{"compound": "Mo2WSe6", "space_group": "#12", "method": "TASK", "near-Fermi-level density of states (DOS, window half-width ≈ 0.2 eV) [states/eV per atom]": 0.458}
{"compound": "BaSn5", "space_group": "#191", "method": "r²SCAN", "remark": "doubtful", "near-Fermi-level density of states (DOS, window half-width ≈ 0.2 eV) [states/eV per atom]": 0.392}
{"compound": "Ba2P", "space_group": "#225", "method": "GGA-PBEsol", "near-Fermi-level density of states (DOS, window half-width ≈ 0.2 eV) [states/eV per atom]": 0.821, "avg. Fermi velocity vF [10⁵ m/s]": 3.316, "Voigt–Reuss–Hill shear modulus [GPa]": 10.85, "Hill-averaged Young's modulus [GPa]": 29.29, "elastic modulus C11 [GPa]": 61.92, "elastic modulus C12 [GPa]": 18.03}
{"compound": "Y5AgIn4", "space_group": "#123", "system": "(110) slab, slab thickness = 10.0 Å", "method": "GGA-PBEsol", "near-Fermi-level density of states (DOS, window half-width ≈ 0.2 eV) [states/eV per atom]": 0.803}
{"compound": "ScMnPt2", "space_group": "#123", "system": "-3.6% equibiaxial strain in (001), other strain components zero", "method": "r²SCAN", "near-Fermi-level density of states (DOS, window half-width ≈ 0.2 eV) [states/eV per atom]": 0.235, "avg. Fermi velocity vF [10⁵ m/s]": 6.471, "spin polarization near the Fermi level [%]": -75.73, "largest on-site spin moment [μ_B]": 3.862}
{"compound": "CsCl-type ScCu", "method": "SCAN", "near-Fermi-level density of states (DOS, window half-width ≈ 0.2 eV) [states/eV per atom]": 0.614, "avg. Fermi velocity vF [10⁵ m/s]": 5.544}
{"compound": "MoP", "system": "(110) film, about 8 Å thick, with N for the outermost P", "method": "GGA-PBEsol", "near-Fermi-level density of states (DOS, window half-width ≈ 0.2 eV) [states/eV per atom]": 0.768}
{"compound": "CaRhP", "space_group": "#131", "method": "r²SCAN", "near-Fermi-level density of states (DOS, window half-width ≈ 0.2 eV) [states/eV per atom]": 0.556}
{"compound": "Ga3C", "space_group": "#166", "system": "same cell size and shape as Al3C", "method": "r²SCAN", "near-Fermi-level density of states (DOS, window half-width ≈ 0.2 eV) [states/eV per atom]": 0.309, "avg. Fermi velocity vF [10⁵ m/s]": 8.750, "direction-averaged Drude plasma frequency [eV]": 7.558, "basal-plane Drude plasma energy ħω_p [eV]": 7.918, "Drude plasma energy ħω_p along the c axis [eV]": 6.781, "bulk resistivity × MFP, directional mean [10⁻¹⁶ Ω m²]": 9.156}
{"compound": "AgAl7", "space_group": "#123", "method": "r²SCAN-L", "remark": "doubtful", "near-Fermi-level density of states (DOS, window half-width ≈ 0.2 eV) [states/eV per atom]": 0.367}
{"compound": "MoCo2", "space_group": "#63", "system": "(001) slab, slab thickness = 8.2 Å", "method": "r²SCAN", "near-Fermi-level density of states (DOS, window half-width ≈ 0.2 eV) [states/eV per atom]": 0.959, "spin polarization near the Fermi level [%]": -9.07, "largest on-site spin moment [μ_B]": 1.554}
{"compound": "Zr6GaP2", "space_group": "#189", "method": "LDA", "near-Fermi-level density of states (DOS, window half-width ≈ 0.2 eV) [states/eV per atom]": 0.398}
{"compound": "Mg3La3IrPd2", "space_group": "P-62m", "system": "(10-10) surface, 13.0 Å film", "method": "GGA-PBEsol", "near-Fermi-level density of states (DOS, window half-width ≈ 0.2 eV) [states/eV per atom]": 0.767}
{"compound": "Ba2Zn2Pb", "space_group": "#15", "method": "GGA-PBEsol", "near-Fermi-level density of states (DOS, window half-width ≈ 0.2 eV) [states/eV per atom]": 0.685, "Voigt–Reuss–Hill shear modulus [GPa]": 13.63, "Hill-averaged Young's modulus [GPa]": 35.57, "Voigt-Reuss-Hill Poisson ratio ν_VRH": 0.305, "longitudinal acoustic velocity (polycrystalline average) [km s⁻¹]": 2.684, "polycrystalline transverse sound velocity [km s⁻¹]": 1.421}
{"compound": "Ti6CuP2", "space_group": "#189", "method": "r²SCAN", "near-Fermi-level density of states (DOS, window half-width ≈ 0.2 eV) [states/eV per atom]": 0.749, "Voigt–Reuss–Hill shear modulus [GPa]": 93.50, "Hill-averaged Young's modulus [GPa]": 233.5, "elastic modulus C11 [GPa]": 289.7, "elastic modulus C12 [GPa]": 101.0, "elastic modulus C13 [GPa]": 99.18}
{"compound": "L12 PdCu3", "method": "HSE06", "remark": "doubtful: the k-mesh, or the interpolation on it, may be too coarse", "near-Fermi-level density of states (DOS, window half-width ≈ 0.2 eV) [states/eV per atom]": 0.278, "avg. Fermi velocity vF [10⁵ m/s]": 9.323}